DFT results

r2SCAN meta-GGA gives HfZr9In2 in P4/mmm a volume-normalized absorption cross section of a small nanosphere in water (400–700 nm) of 15 μm²/μm³ and a volume-normalized absorption cross section of a small nanosphere in water (700–1350 nm) of 4.1 μm²/μm³.

r2SCAN with spin–orbit coupling gives alpha-WO3 in P4/nmm (remark: The undoped crystal's own electrons and holes change the coefficient by 10 μV/K or more up to 10¹⁸ per cm³ at 600 K and up to 10¹⁹ at 900 K, and the second set's often at heavier doping and lower temperature too. Those values, of which some even have their sign reversed, hang on the gap, and on giving electrons and holes the same relaxation time. r2SCAN usually makes a gap too narrow. HSE06 gives these bands a gap of 1.70 eV) an intrinsic S_aa(600 K) of -562 μV K⁻¹, an intrinsic S_aa(900 K) of -386 μV K⁻¹, an undoped thermopower at 600 K with ∇T along c of -595 μV K⁻¹ and an undoped thermopower at 900 K with ∇T along c of 674 μV K⁻¹.